crystal; symmetry; method; remark; result
AmGe2VO7; C2; r2SCAN+U; -; "ΔE_hull 34 meV/atom; volumetric mass density 6.45 g/cm³; DFT+SOC formation energy -2.383 eV/atom"
ordered W0.25Mo0.75Te0.5Se1.5; P-6m2; r2SCAN+rVV10; -; "ΔE_hull 24 meV/atom; crystal binding energy relative to isolated atoms 4.55 eV/atom; volumetric mass density 7.62 g/cm³; DFT+SOC formation energy -0.574 eV/atom"
YAgSnTe3; Cmcm; r2SCAN+rVV10; -; "ΔE_hull 54 meV/atom; crystal binding energy relative to isolated atoms 3.85 eV/atom; volumetric mass density 6.63 g/cm³; DFT+SOC formation energy -0.754 eV/atom"
BaCrP2O7; P-1; r2SCAN+U; -; "ΔE_hull 1 meV/atom; volumetric mass density 4.15 g/cm³"
disilver dimolybdate (Ag2Mo2O7); P-1; r²SCAN; -; "ΔE_hull 0.0 meV/atom; crystal binding energy relative to isolated atoms 4.95 eV/atom; volumetric mass density 5.81 g/cm³"
Ba2LaF7; Cm; r²SCAN; -; "ΔE_hull 58 meV/atom; crystal binding energy relative to isolated atoms 5.68 eV/atom; volumetric mass density 5.44 g/cm³"
C11H16O2; P21; r2SCAN+rVV10; -; "ΔE_hull 150 meV/atom; crystal binding energy relative to isolated atoms 4.61 eV/atom; volumetric mass density 1.30 g/cm³"
PuGaPbO5; C2/c; r2SCAN+U; -; "ΔE_hull 117 meV/atom; volumetric mass density 8.15 g/cm³"
LiTlTiTe3; P21/m; r2SCAN+rVV10; -; "ΔE_hull 49 meV/atom; crystal binding energy relative to isolated atoms 3.48 eV/atom; volumetric mass density 6.34 g/cm³; DFT+SOC formation energy -0.720 eV/atom"
CuK2Cs4Si2O8; P42/mnm; r²SCAN; -; "ΔE_hull 0.0 meV/atom; crystal binding energy relative to isolated atoms 4.54 eV/atom; volumetric mass density 4.26 g/cm³"
CdIn2Te2Se2; P1; r2SCAN+rVV10; -; "ΔE_hull 9 meV/atom; crystal binding energy relative to isolated atoms 3.02 eV/atom; volumetric mass density 5.61 g/cm³; DFT+SOC formation energy -0.582 eV/atom"
ZrAt2; P21/m; r2SCAN+rVV10; -; "ΔE_hull 0.0 meV/atom; volumetric mass density 8.14 g/cm³; DFT+SOC formation energy -0.622 eV/atom"
Tm3SmNa4Te8; R-3m; r2SCAN+rVV10; 4f levels left out; "ΔE_hull 3 meV/atom; volumetric mass density 5.98 g/cm³; DFT+SOC formation energy -1.536 eV/atom"
Tl2Ag2ThS4; C2/m; r2SCAN+rVV10; -; "ΔE_hull 3 meV/atom; crystal binding energy relative to isolated atoms 4.27 eV/atom; volumetric mass density 7.35 g/cm³; DFT+SOC formation energy -0.930 eV/atom"
CuSrRb2Cl5; Cmc21; r2SCAN+rVV10; -; "ΔE_hull 39 meV/atom; crystal binding energy relative to isolated atoms 3.70 eV/atom; volumetric mass density 3.23 g/cm³"
TaICl3; Immm; r2SCAN+rVV10; -; "ΔE_hull 17 meV/atom; crystal binding energy relative to isolated atoms 4.10 eV/atom; volumetric mass density 4.92 g/cm³; DFT+SOC formation energy -1.350 eV/atom"
VNb2Li3O6; C2/m; r2SCAN+U; -; "ΔE_hull 94 meV/atom; volumetric mass density 5.15 g/cm³"
VPbNaCl6; P312; r2SCAN+U+rVV10; -; "ΔE_hull 44 meV/atom; volumetric mass density 3.57 g/cm³; DFT+SOC formation energy -1.514 eV/atom"
ZrBr2Cl2; P2/c; r2SCAN+rVV10; -; "ΔE_hull 0.0 meV/atom; crystal binding energy relative to isolated atoms 4.19 eV/atom; volumetric mass density 3.55 g/cm³"
Sr2CN2I2; C2/m; r2SCAN+rVV10; -; "ΔE_hull 0.0 meV/atom; crystal binding energy relative to isolated atoms 4.86 eV/atom; volumetric mass density 4.06 g/cm³; DFT+SOC formation energy -1.412 eV/atom"
Hg3PuSe2Cl6; C2/m; r2SCAN+rVV10; -; "ΔE_hull 61 meV/atom; crystal binding energy relative to isolated atoms 2.79 eV/atom; volumetric mass density 5.96 g/cm³; DFT+SOC formation energy -1.199 eV/atom"
HgC2NH8Br3; P21/m; r2SCAN+rVV10; -; "ΔE_hull 30 meV/atom; crystal binding energy relative to isolated atoms 3.34 eV/atom; volumetric mass density 3.78 g/cm³; DFT+SOC formation energy -0.403 eV/atom"
BaAs3; P21/c; r2SCAN+rVV10; -; "ΔE_hull 27 meV/atom; crystal binding energy relative to isolated atoms 3.62 eV/atom; volumetric mass density 5.28 g/cm³"
K2PbSeS; P21/m; r2SCAN+rVV10; -; "ΔE_hull 37 meV/atom; crystal binding energy relative to isolated atoms 3.19 eV/atom; volumetric mass density 3.72 g/cm³; DFT+SOC formation energy -1.019 eV/atom"